Computed values

* tetragonal AgGaS4Si [I-4, No. 82], point defect V_Ga: hybrid DFT (HSE06) (remark: further charges may be stable) trap level Et − Ev (+2/+1) 0.34 eV, trap depth Ec − Et (+2/+1) 3.21 eV, trap level Et − Ev (+1/-1) 1.20 eV, trap depth Ec − Et (+1/-1) 2.36 eV, trap level Et − Ev (-1/-3) 1.89 eV, trap depth Ec − Et (-1/-3) 1.67 eV
* wurtzite AlN [P63mc], W on Al's site: DD-RSH-CAM trap level Et − Ev (0/-1) 5.34 eV, trap depth Ec − Et (0/-1) 1.13 eV
* orthorhombic GaMg2N4Sb [Pmn21, No. 31], point defect Li_Mg: r2SCAN with HSE06 band edges (remark: further charges may be stable) trap level Et − Ev (0/-1) 0.99 eV, trap depth Ec − Et (0/-1) 1.65 eV
* zincblende boron monophosphide [F-43m, No. 216], point defect Cu_i: r2SCAN with HSE06 band edges trap level Et − Ev (+1/0) 1.91 eV, trap depth Ec − Et (+1/0) 0.05 eV
* monoclinic ClNbO8Pb2Se2 [P21, No. 4], point defect N_O, 2a (0.44, 0.22, 0.37): DD-RSH-CAM (remark: further charges may be stable) trap level Et − Ev (+3/+2) 1.74 eV, trap depth Ec − Et (+3/+2) 2.91 eV, trap level Et − Ev (+2/-1) 1.99 eV, trap depth Ec − Et (+2/-1) 2.67 eV
* monoclinic indium gallium zinc oxide [P2/m, No. 10], Sn_In-V_In complex, ordered alloy phase: DFT (r2SCAN) trap level Et − Ev (-1/-2) 0.44 eV
* tetragonal rutile tin(IV) oxide, Zn_Sn-Zn_Sn complex: PBE0 (remark: the host may rearrange around Zn_Sn–Zn_Sn(0); the host may rearrange around Zn_Sn–Zn_Sn(-1)) trap level Et − Ev (0/-1) 1.65 eV
* T-yttrium orthotantalate [I41/a, No. 88], point defect Y_i: hybrid DFT (HSE06) trap level Et − Ev (+3/+2) 4.17 eV, trap depth Ec − Et (+3/+2) 1.89 eV, trap level Et − Ev (+2/+1) 4.34 eV, trap depth Ec − Et (+2/+1) 1.71 eV
* β-lithium boronitride, point defect Ce_Li, 4e site (0.25, 0.52, 0.5): hybrid DFT (HSE06) trap level Et − Ev (+2/+1) 3.34 eV, trap depth Ec − Et (+2/+1) 1.36 eV, trap level Et − Ev (+1/0) 3.36 eV, trap depth Ec − Et (+1/0) 1.34 eV, trap level Et − Ev (0/-2) 3.95 eV, trap depth Ec − Et (0/-2) 0.75 eV
* Sr2ZnP2 [Ibam], Er on Sr's site: r2SCAN+rVV10 with HSE06 band edges (remark: 4f levels left out) trap level Et − Ev (+1/0) 1.37 eV, trap depth Ec − Et (+1/0) 0.03 eV
* WMoSe4 [P-6m2], Se on W's site: DD-RSH-CAM (remark: further charges may be stable) trap level Et − Ev (0/-1) 0.97 eV, trap depth Ec − Et (0/-1) 0.44 eV
* monoclinic calcium dihydrogen pyrophosphate [C2/c, No. 15], point defect Na_Ca: DD-RSH-CAM (remark: further charges may be stable) trap level Et − Ev (0/-1) 3.51 eV, trap depth Ec − Et (0/-1) 7.17 eV
* monoclinic CdMg5S6 [C2/m, No. 12], point defect V_Mg, at (x, y, z) = (0, 0.33, 0), Wyckoff 4g: r2SCAN with HSE06 band edges (remark: further charges may be stable) trap level Et − Ev (+4/+2) 0.11 eV, trap depth Ec − Et (+4/+2) 2.96 eV, trap level Et − Ev (+2/-2) 0.65 eV, trap depth Ec − Et (+2/-2) 2.41 eV
* orthorhombic BaN2Si [Cmce, No. 64], point defect P_Si: hybrid DFT (HSE06) trap level Et − Ev (+1/-1) 3.31 eV, trap depth Ec − Et (+1/-1) 0.81 eV
* monoclinic barium pentatitanate [P21/c, No. 14], point defect O_i: hybrid DFT (HSE06) trap level Et − Ev (+4/+3) 1.11 eV, trap depth Ec − Et (+4/+3) 3.26 eV, trap level Et − Ev (+3/+1) 1.48 eV, trap depth Ec − Et (+3/+1) 2.89 eV, trap level Et − Ev (+1/0) 1.54 eV, trap depth Ec − Et (+1/0) 2.83 eV
* tetragonal Al2B2F2O6Sn [I41/amd, No. 141], point defect V_B: DD-RSH-CAM trap level Et − Ev (+2/+1) 0.52 eV, trap depth Ec − Et (+2/+1) 6.85 eV, trap level Et − Ev (-1/-2) 3.66 eV, trap depth Ec − Et (-1/-2) 3.71 eV